Calculated properties

Mg3TiO5 (space group Cmcm) / PET-MAD, harmonic, at constant volume, on a structure that the potential relaxed and DFT didn't / harmonic vibrational heat capacity at T = 298 K using a machine-learning force field (MLFF) 164.7 J/(mol K)
Mn7Fe(PO4)12 (space group P1) / r2SCAN+U / energy above hull (E_hull) 97 meV per atom / total density of states (TDOS) at EF 0.33 per eV per atom / unrenormalised electronic heat capacity coefficient 52.4 mJ/(mol K²) / crystallographic density Dx 3.38 g/cm³
Cs4(CN)I3 (space group Cm, No. 8) / r2SCAN, harmonic, at constant volume / CV(298 K) from r2SCAN harmonic phonons 214.2 J/(mol K)
KRuP (space group P4/nmm, No. 129) / r2SCAN+rVV10 / energy above hull (E_hull) 0.0 meV per atom / cohesive energy of the solid 4.36 eV/atom / total density of states (TDOS) at EF 0.34 per eV per atom / unrenormalised electronic heat capacity coefficient 2.40 mJ/(mol K²) / crystallographic density Dx 3.50 g/cm³
CeCo2P2 (space group I4/mmm, No. 139) / r2SCAN / energy above hull (E_hull) 0.0 meV per atom / cohesive energy of the solid 5.06 eV/atom / total density of states (TDOS) at EF 0.20 per eV per atom / unrenormalised electronic heat capacity coefficient 2.35 mJ/(mol K²) / crystallographic density Dx 7.42 g/cm³
Be2Al6O11 (space group P-1) / r2SCAN, quasi-harmonic to first order, at constant pressure, with the electrons' part, if any / r2SCAN isobaric heat capacity at 300 K 294 J/(mol K)
Cs2Sb3Te6 (space group C2/m, No. 12), temperature: 300 / PET-OMAD, anharmonic (SCPH), at 300 K, on a structure that the potential relaxed and DFT didn't / volume at 300 K from SCPH with a machine-learned potential 40.81 Å³/atom / S_vib (300 K, SCPH, MLIP) 585 J/(mol K)
Rh3Pt2Cu (space group C2/m) / r2SCAN / energy above hull (E_hull) 64 meV per atom / cohesive energy of the solid 5.28 eV/atom / total density of states (TDOS) at EF 1.17 per eV per atom / unrenormalised electronic heat capacity coefficient 16.50 mJ/(mol K²) / crystallographic density Dx 15.03 g/cm³ / E_form (SOC) -0.016 eV/atom
LaMg7Zn5 (space group Imm2, No. 44) / r2SCAN / energy above hull (E_hull) 1 meV per atom / cohesive energy of the solid 1.97 eV/atom / total density of states (TDOS) at EF 0.27 per eV per atom / unrenormalised electronic heat capacity coefficient 8.5 mJ/(mol K²) / crystallographic density Dx 4.16 g/cm³
Zn2(BO3)(OH) (space group P2_1, No. 4) / r2SCAN / entropy of lattice vibrations at 50 K 12.8 J/(mol K) / entropy of lattice vibrations at 100 K 41.6 J/(mol K) / entropy of lattice vibrations at 200 K 95.2 J/(mol K) / entropy of lattice vibrations at 298 K 140.0 J/(mol K) / entropy of lattice vibrations at 600 K 242.4 J/(mol K) / entropy of lattice vibrations at 1000 K 331.2 J/(mol K)
amorphous As27Te29S27Se17 / r2SCAN+rVV10 (remark: a learned potential made the glass) / vibrational entropy at 300 K 4.98 k_B per atom / E_ZPE 27.7 meV per atom
Sr2IrPtAl4 (space group Amm2, No. 38) / r2SCAN / energy above hull (E_hull) 0.0 meV per atom / cohesive energy of the solid 4.65 eV/atom / total density of states (TDOS) at EF 0.46 per eV per atom / unrenormalised electronic heat capacity coefficient 8.64 mJ/(mol K²) / crystallographic density Dx 6.24 g/cm³ / E_form (SOC) -0.800 eV/atom
Ti8N5 (space group P-4m2, No. 115) / r2SCAN / energy above hull (E_hull) 44 meV per atom / cohesive energy of the solid 6.31 eV/atom / total density of states (TDOS) at EF 0.49 per eV per atom / unrenormalised electronic heat capacity coefficient 15.2 mJ/(mol K²) / crystallographic density Dx 5.02 g/cm³
Ru6Al (space group R-3, No. 148), in the Cu6Al lattice / PBEsol+DMFT / Sommerfeld coefficient 19.908 mJ/(mol K²)
Zr6TiPd (space group I4/mmm, No. 139) / r2SCAN / energy above hull (E_hull) 76 meV per atom / cohesive energy of the solid 5.47 eV/atom / total density of states (TDOS) at EF 0.97 per eV per atom / unrenormalised electronic heat capacity coefficient 18.24 mJ/(mol K²) / crystallographic density Dx 6.82 g/cm³
Cu62Y38 glass / r2SCAN (remark: a learned potential made the glass) / vibrational entropy at 300 K 4.83 k_B per atom / E_ZPE 23.7 meV per atom
SnPb2SiO8 (space group C2/m, No. 12) / r2SCAN / lowest Γ-point phonon frequency excluding acoustic modes (imaginary reported as negative) 68.94 cm-1 / direction-averaged CLTE at 300 K 5.492 ppm/K / Grüneisen γ(300 K) 1.104 / heat capacity at constant pressure (300 K) 225.0 J/(mol K) / entropy at 298.15 K 223.9 J/(mol K)
Ca8Cu3In4N5 (space group Immm) / r2SCAN / energy above hull (E_hull) 0.0 meV per atom / cohesive energy of the solid 3.83 eV/atom / total density of states (TDOS) at EF 0.12 per eV per atom / unrenormalised electronic heat capacity coefficient 5.6 mJ/(mol K²) / crystallographic density Dx 4.43 g/cm³
Ti2Fe2Pt2GaAl (space group P-4m2) / r2SCAN / energy above hull (E_hull) 22 meV per atom / cohesive energy of the solid 5.25 eV/atom / total density of states (TDOS) at EF 0.32 per eV per atom / unrenormalised electronic heat capacity coefficient 6.08 mJ/(mol K²) / crystallographic density Dx 10.33 g/cm³ / E_form (SOC) -0.689 eV/atom
WCrN (space group P4/nmm, No. 129) / PBEsol+DMFT / Sommerfeld coefficient 4.407 mJ/(mol K²)
amorphous 88.7Ga2O3-11.3HfO2 (mol%) / r2SCAN+rVV10 (remark: a learned potential made the glass) / vibrational entropy at 300 K 2.27 k_B per atom / E_ZPE 71.4 meV per atom
K2Se3 (potassium triselenide) (space group Cmc2_1, No. 36) / r2SCAN+rVV10 / CV at 50 K 61.0 J/(mol K) / CV at 100 K 97.5 J/(mol K) / CV at 200 K 116.5 J/(mol K) / CV at 298 K 121.0 J/(mol K) / CV at 600 K 123.5 J/(mol K) / CV at 1000 K 124.5 J/(mol K)
NaHg6In (space group Cmmm, No. 65) / r2SCAN / energy above hull (E_hull) 14 meV per atom / cohesive energy of the solid 0.89 eV/atom / total density of states (TDOS) at EF 0.28 per eV per atom / unrenormalised electronic heat capacity coefficient 5.36 mJ/(mol K²) / crystallographic density Dx 11.03 g/cm³ / E_form (SOC) -0.103 eV/atom
Ti2Co2Ir2ZnGa (space group P-4m2, No. 115) / r2SCAN / energy above hull (E_hull) 10 meV per atom / cohesive energy of the solid 5.32 eV/atom / total density of states (TDOS) at EF 0.29 per eV per atom / unrenormalised electronic heat capacity coefficient 5.52 mJ/(mol K²) / crystallographic density Dx 11.35 g/cm³ / E_form (SOC) -0.637 eV/atom